| formula | space group | theory | ρλ figure of merit along the worst transport axis [×10⁻¹⁶ Ω m²] |
|---|---|---|---|
| Ti5ZnAl3 | P63/mcm | DFT (r2SCAN) | 42.6 |
| monoclinic La4N2Sb2Se | No. 12 | r²SCAN+rVV10 | 201 |
| tetragonal BiCa2Pd5Zn2 | No. 127 | DFT (r2SCAN) | 41.6 |
| Ti6C5F | C2/m | DFT (r2SCAN) | 16.6 |